Q: What does DFT-r2SCAN give for calcium hydrogen difluoride (Fddd)?
A: The highest polar longitudinal optical phonon frequency is 2002 cm-1.

Q: What does r²SCAN+U and HSE06 give for ZrVO$_{4}$ (I4$_{1}$/a)?
A: The highest polar longitudinal optical phonon frequency is 856 cm-1.

Task: estimate the r²SCAN and r²SCAN+rVV10 result for ordered AgGa$_{0.5}$Al$_{0.5}$Se$_{2}$ (I$\bar{4}$).
Answer: highest polar longitudinal optical phonon frequency 373 cm-1

Q: What does r²SCAN+U and PBEsol+U give for Ag$_{2}$MnTi$_{2}$S$_{6}$ (P$\bar{3}$1m)?
A: The highest polar longitudinal optical phonon frequency is 352 cm-1.